Calculated properties

We ran r2SCAN meta-GGA on RhErSr₃O₆ [R3̄c] (remark: without LO-TO splitting) and found that its highest-frequency Γ mode without LO–TO splitting is 587 cm-1.

When Au2AgZn [P4/mmm] (at 8 GPa) is calculated with DFT (PBEsol), the density of electronic states g(E) within roughly 0.2 eV on either side of the Fermi level is 0.263 states/eV per atom and the average band velocity magnitude at EF is 11.99 10⁵ m/s.

We ran r2SCAN meta-GGA on crystalline Nb3HfC4 on amorphous Al2O3 with 2 O/nm² between them (remark: a learned potential made the glass) and found that its vacuum work function of the electrode cleaved from the insulator is 5.402 eV and its unrelaxed W_sep is 2.947 J m-2.

When a La₃Cr/a-Al₂O₃ gate stack is calculated with r2SCAN meta-GGA (remark: a learned potential made the glass), the vacuum work function of the electrode cleaved from the insulator is 2.657 eV.

We ran r2SCAN meta-GGA on AuLaSrSi₃ [Fmmm] and found that its E_f is -0.8 eV/atom.

We ran r2SCAN meta-GGA on Ag3HfF7 [Cm] and found that its nearest-neighbour Hf–F distance is 2.03 Å and its nearest-neighbour Ag–F distance is 2.28 Å.

When Zn₂Sr₂O₂TeSe [P3m1] is calculated with r2SCAN meta-GGA, the incompressibility is 56 GPa.

When monolayer Bi2Se3 on ZrSiTe is calculated with r2SCAN+rVV10, the unrelaxed work of adhesion is 0.260 J m-2, the interlayer spacing at the contact is 3.45 Å, the WF of the contact is 4.92 eV and the VL shift on addition of the two-dimensional layer is 0.120 eV.

We ran r2SCAN shifted to the HSE06 gap on Y₃ONS₂ [C2/m] and found that its direct absorption onset at α = 1 μm⁻¹ is 3.76 eV, its computed absorption onset energy minus bandgap is 0.53 eV, its direct absorption onset at α = 10 μm⁻¹ is 4.08 eV, its α_direct at λ = 589 nm is 0.00 per μm and its ideal solar cell efficiency for a 0.5 μm thick absorber with direct absorption only is 0.6 %.

When KRhBr4 [C2/c] is calculated with r2SCAN+rVV10, the electron effective mass is 3.30 mₑ.

We ran r2SCAN and r2SCAN+rVV10 on In2AlAsSe3 [Cm] and found that its index of refraction (polarization at polar angle 70° from z, azimuth 0° from x) is 2.667, its refractive index for light polarized along the b axis is 2.700 and its index of refraction (polarization at polar angle 20° from z, azimuth 180° from x) is 2.744.

When Ga₃LaCaO₇ [Cmm2] is calculated with r2SCAN meta-GGA, the volume is 14 A^3/atom.

When Te vacancy in MgCdTe2 [Pmc21] (site 2a at 0 0.16 0.63) is calculated with HSE06 hybrid DFT (remark: further charges may be stable), the transition level (2+/0) above Ev is 1.26 eV, the transition level (2+/0) below Ec is 1.16 eV, the transition level (0/2-) above Ev is 2.23 eV and the transition level (0/2-) below Ec is 0.18 eV.

When ZnSrBaF₆ [P3̄1c] is calculated with r2SCAN meta-GGA, the E_f is -3.6 eV/atom.

When TiWZn [P4/nmm] is calculated with r2SCAN meta-GGA, the real part of the dielectric function at 633 nm is 1.5 and the imaginary relative permittivity (2nk) at 633 nm is 33.

We ran MACE-MPA-0 (machine-learned potential) on SnZrLaKO₆ [I4̄] and found that its volume is 14 A^3/atom.